LaO6SbSn [P312] by r2SCAN => hole effective mass in the Fröhlich model 4.7 m₀, Fröhlich effective mass for electrons 0.47 m₀
Ba4Zr3TiO12 [I4mm] by r2SCAN => hole effective mass in the Fröhlich model 2.1 m₀, Fröhlich effective mass for electrons 0.91 m₀